First-principles data

r2SCAN+D3(BJ) run on ordered In0.75Ga0.25Se0.75S0.25 [Cm, No. 8] finished: volume per atom = 27.5 A^3/atom